Calculated properties

compound; theory; remark; theoretical Eg (with band tails) [eV]
a-SiTaMgOxNy (Si:Ta:Mg = 82:13:5, O:N = 61:39); HSE06 hybrid DFT; a learned potential made the glass; 3.677
a-SiAlYOxNy (Si:Al:Y = 62:26:12, O:N = 95:5); r2SCAN meta-GGA; a learned potential made the glass; 4.308
amorphous Si48Sr47Ti5 oxynitride with 39% N; r2SCAN meta-GGA; a learned potential made the glass; 2.689
a-Si0.57Ta0.43O2.215; HSE06 hybrid DFT; a learned potential made the glass; 5.119
amorphous Si50Al26Y24 oxynitride with 31% N; HSE06 hybrid DFT; a learned potential made the glass; 4.350
a-AlSiTiOxNy (Al:Si:Ti = 57:38:5, O:N = 63:37); HSE06 hybrid DFT; a learned potential made the glass; 3.087